Simulation summary

| Compound | Symmetry | Case | Theory | Result |
|---|---|---|---|---|
| Gd3GaO6 | Cmc2_1 | (110) slab, top layer O, then Gd, O and Ga, from the bulk band edges | HSE06 | E_vac − E_VBM 6.12 eV |
| ZrTi3Sb2P2 | P3m1 | - | r2SCAN | stiffness coefficient c11 190 GPa; stiffness coefficient c12 72.9 GPa; stiffness coefficient c13 89.5 GPa; stiffness coefficient c33 202 GPa; stiffness coefficient c44 114 GPa; stiffness coefficient c14 -3.3 GPa |